When CaMgAuZn (space group F-43m) is calculated with r2SCAN meta-GGA, the hull distance is 125 meV atom⁻¹, the cohesive energy is 2.60 eV atom⁻¹, the DOS(E_F) is 0.48 per eV per atom, the band value of the electronic specific heat coefficient is 4.56 mJ/(mol K²), the volumetric mass density is 6.59 g cm⁻³ and the E_form (SOC) is -0.436 eV atom⁻¹.
When Ta2VC2 (space group R-3m) is calculated with r2SCAN meta-GGA, the hull distance is 66 meV atom⁻¹, the cohesive energy is 7.79 eV atom⁻¹, the DOS(E_F) is 0.32 per eV per atom, the band value of the electronic specific heat coefficient is 3.75 mJ/(mol K²), the volumetric mass density is 12.21 g cm⁻³ and the E_form (SOC) is -0.627 eV atom⁻¹.